amorphous SiO2/largely crystalline HfO2 with an oxide layer of 50% Ga and 50% Mo | r²SCAN (remark: a learned potential made the glass) | thickness added by the inserted layer: 3.352 angstrom